Calculated properties

crystal & symmetry & case & functional & remark & surface energy [J/m²] \\
\hline
Ba3Al7Si16 & P-43n, no. 218 & (2 2 1) face & r²SCAN & perhaps lowered by a distortion & 0.95 \\
ZrWN2 & Pnma & (012) surface & r²SCAN & - & 2.20 \\
Fe5Ge & P-3m1, no. 164 & (01-11) face & r²SCAN & - & 2.17 \\
SrLa8Ir5 & C2/m, no. 12 & (2 0 -1) face & r²SCAN & - & 0.54 \\